Computed values

monoclinic TaAgO2F2 (P21/m) by r2SCAN meta-GGA → single-crystal elastic constant C46 -2.9 GPa
tetragonal Pd-Sn-Bi compound Pd9SnBi2 (P4/mmm) by r2SCAN meta-GGA → single-crystal elastic constant C11 188 GPa, single-crystal elastic constant C12 124 GPa, single-crystal elastic constant C13 128 GPa, single-crystal elastic constant C33 189 GPa, single-crystal elastic constant C44 44.2 GPa, single-crystal elastic constant C66 46.0 GPa
triclinic C22H16N2 (P-1) by r²SCAN+rVV10 → single-crystal elastic constant C11 25.4 GPa, single-crystal elastic constant C12 21.4 GPa, single-crystal elastic constant C13 11.1 GPa, single-crystal elastic constant C22 33.8 GPa, single-crystal elastic constant C23 9.5 GPa, single-crystal elastic constant C33 12.7 GPa
orthorhombic C4H8AgNO2S (P212121) by r²SCAN+rVV10 → single-crystal elastic constant C11 48.5 GPa, single-crystal elastic constant C12 35.0 GPa, single-crystal elastic constant C13 9.9 GPa, single-crystal elastic constant C22 51.9 GPa, single-crystal elastic constant C23 17.0 GPa, single-crystal elastic constant C33 19.6 GPa
monoclinic GaCu2Te2Se (Cc) by r²SCAN+rVV10 → single-crystal elastic constant C46 -5.3 GPa
Ti2RuPt5 (Pbam) by r2SCAN meta-GGA → single-crystal elastic constant C44 166 GPa, single-crystal elastic constant C55 167 GPa, single-crystal elastic constant C66 107 GPa
tetragonal Ba-Ca-La-Ru compound BaCaLa2Ru (P4/mmm) by r2SCAN meta-GGA → single-crystal elastic constant C11 65.4 GPa, single-crystal elastic constant C12 29.5 GPa, single-crystal elastic constant C13 15.9 GPa, single-crystal elastic constant C33 49.6 GPa, single-crystal elastic constant C44 13.1 GPa, single-crystal elastic constant C66 22.4 GPa
orthorhombic Mo-Co-Ir compound MoCo2Ir (Cmcm) by r2SCAN meta-GGA → single-crystal elastic constant C44 114 GPa, single-crystal elastic constant C55 118 GPa, single-crystal elastic constant C66 156 GPa
monoclinic lutetium scandium oxide Lu15ScO24 (C2) by r2SCAN meta-GGA → single-crystal elastic constant C46 -0.2 GPa
monoclinic tantalum iron silicide Ta2FeSi2 (C2/m) by r2SCAN meta-GGA → single-crystal elastic constant C44 151 GPa, single-crystal elastic constant C55 133 GPa, single-crystal elastic constant C66 147 GPa, single-crystal elastic constant C15 7.0 GPa, single-crystal elastic constant C25 1.7 GPa, single-crystal elastic constant C35 17.5 GPa
rhombohedral Ca6P3N (R-3) by r²SCAN+rVV10 → single-crystal elastic constant C11 88.7 GPa, single-crystal elastic constant C12 33.9 GPa, single-crystal elastic constant C13 38.2 GPa, single-crystal elastic constant C33 40.6 GPa, single-crystal elastic constant C44 18.7 GPa, single-crystal elastic constant C14 -2.7 GPa
PdPtF6 (P21/c) by r2SCAN meta-GGA → single-crystal elastic constant C11 53.5 GPa, single-crystal elastic constant C12 45.1 GPa, single-crystal elastic constant C13 6.3 GPa, single-crystal elastic constant C22 74.0 GPa, single-crystal elastic constant C23 7.3 GPa, single-crystal elastic constant C33 122 GPa
NbN (I41md) by r2SCAN meta-GGA → single-crystal elastic constant C11 727 GPa, single-crystal elastic constant C12 152 GPa, single-crystal elastic constant C13 147 GPa, single-crystal elastic constant C33 646 GPa, single-crystal elastic constant C44 221 GPa, single-crystal elastic constant C66 238 GPa
PbSn3Te4 (Cmmm) by r²SCAN+rVV10 → single-crystal elastic constant C44 17.7 GPa, single-crystal elastic constant C55 65.0 GPa, single-crystal elastic constant C66 17.4 GPa
tetragonal V-Cr-Zn compound V2CrZn (P4/mmm) by r2SCAN meta-GGA → single-crystal elastic constant C11 325 GPa, single-crystal elastic constant C12 98.5 GPa, single-crystal elastic constant C13 121 GPa, single-crystal elastic constant C33 211 GPa, single-crystal elastic constant C44 81.3 GPa, single-crystal elastic constant C66 100 GPa
monoclinic lanthanum bismuth selenide La6Bi5Se (C2/m) by r²SCAN+rVV10 → single-crystal elastic constant C44 47.4 GPa, single-crystal elastic constant C55 47.5 GPa, single-crystal elastic constant C66 33.5 GPa, single-crystal elastic constant C15 -19.3 GPa, single-crystal elastic constant C25 19.4 GPa, single-crystal elastic constant C35 0.2 GPa
trigonal strontium magnesium vanadium oxide Sr3MgV2O9 (P-3m1) by r2SCAN meta-GGA → single-crystal elastic constant C11 293 GPa, single-crystal elastic constant C12 90.1 GPa, single-crystal elastic constant C13 76.3 GPa, single-crystal elastic constant C33 285 GPa, single-crystal elastic constant C44 90.8 GPa, single-crystal elastic constant C14 12.8 GPa
triclinic C12H23NO6 (P1) by r²SCAN+rVV10 → single-crystal elastic constant C24 -0.4 GPa, single-crystal elastic constant C25 0.7 GPa, single-crystal elastic constant C26 0.4 GPa, single-crystal elastic constant C34 -0.9 GPa, single-crystal elastic constant C35 -4.7 GPa, single-crystal elastic constant C36 -0.8 GPa
orthorhombic KF·2H2O (Pmc21) by r²SCAN+rVV10 → single-crystal elastic constant C11 39.0 GPa, single-crystal elastic constant C12 22.1 GPa, single-crystal elastic constant C13 18.4 GPa, single-crystal elastic constant C22 33.5 GPa, single-crystal elastic constant C23 23.4 GPa, single-crystal elastic constant C33 36.0 GPa
triclinic RbC2N7O6 (P-1) by r2SCAN meta-GGA → single-crystal elastic constant C24 0.8 GPa, single-crystal elastic constant C25 -1.0 GPa, single-crystal elastic constant C26 -0.3 GPa, single-crystal elastic constant C34 -1.4 GPa, single-crystal elastic constant C35 0.0 GPa, single-crystal elastic constant C36 -1.5 GPa
Ca2Pd3P3 (Immm) by r2SCAN meta-GGA → single-crystal elastic constant C44 57.0 GPa, single-crystal elastic constant C55 42.1 GPa, single-crystal elastic constant C66 40.9 GPa
orthorhombic Ir-Zn-In compound IrZnIn (Pmmm) by r2SCAN meta-GGA → single-crystal elastic constant C11 303 GPa, single-crystal elastic constant C12 82.7 GPa, single-crystal elastic constant C13 98.9 GPa, single-crystal elastic constant C22 209 GPa, single-crystal elastic constant C23 42.3 GPa, single-crystal elastic constant C33 278 GPa
orthorhombic barium lanthanum selenide Ba3LaSe4 (Cmmm) by r²SCAN+rVV10 → single-crystal elastic constant C44 17.5 GPa, single-crystal elastic constant C55 51.4 GPa, single-crystal elastic constant C66 17.9 GPa
Mg3SeO6 (R-3) by r2SCAN meta-GGA → single-crystal elastic constant C11 276 GPa, single-crystal elastic constant C12 85.2 GPa, single-crystal elastic constant C13 89.0 GPa, single-crystal elastic constant C33 244 GPa, single-crystal elastic constant C44 92.9 GPa, single-crystal elastic constant C14 -5.9 GPa
manganese cordierite Al4Mn2Si5O18 by r²SCAN+U → single-crystal elastic constant C44 40.7 GPa, single-crystal elastic constant C55 46.8 GPa, single-crystal elastic constant C66 60.1 GPa
NiPt8Al2 (C2/m) by r2SCAN meta-GGA → single-crystal elastic constant C11 308 GPa, single-crystal elastic constant C12 195 GPa, single-crystal elastic constant C13 175 GPa, single-crystal elastic constant C22 305 GPa, single-crystal elastic constant C23 206 GPa, single-crystal elastic constant C33 310 GPa
Ca2Sc2Sb2P (I4/mmm) by r²SCAN+rVV10 → single-crystal elastic constant C11 146 GPa, single-crystal elastic constant C12 15.7 GPa, single-crystal elastic constant C13 17.4 GPa, single-crystal elastic constant C33 126 GPa, single-crystal elastic constant C44 20.6 GPa, single-crystal elastic constant C66 26.2 GPa
monoclinic strontium lanthanum iridium oxide SrLa2IrO6 (P21/c) by r2SCAN meta-GGA → single-crystal elastic constant C44 41.3 GPa, single-crystal elastic constant C55 29.3 GPa, single-crystal elastic constant C66 63.5 GPa, single-crystal elastic constant C15 4.5 GPa, single-crystal elastic constant C25 -15.1 GPa, single-crystal elastic constant C35 -2.8 GPa
monoclinic C5H10ClN3 (P21/c) by r²SCAN+rVV10 → single-crystal elastic constant C44 5.2 GPa, single-crystal elastic constant C55 9.2 GPa, single-crystal elastic constant C66 6.9 GPa, single-crystal elastic constant C15 -2.1 GPa, single-crystal elastic constant C25 -3.4 GPa, single-crystal elastic constant C35 -10.3 GPa
monoclinic NiS2O8 (C2/m) by r²SCAN+U+rVV10 → single-crystal elastic constant C46 -1.7 GPa
monoclinic CHLiO2 (C2/c) by r²SCAN+rVV10 (remark: elastically unstable) → single-crystal elastic constant C46 2.3 GPa
orthorhombic Nd2LiHO3 (Immm) by r2SCAN meta-GGA → single-crystal elastic constant C11 305 GPa, single-crystal elastic constant C12 46.8 GPa, single-crystal elastic constant C13 89.3 GPa, single-crystal elastic constant C22 278 GPa, single-crystal elastic constant C23 84.3 GPa, single-crystal elastic constant C33 294 GPa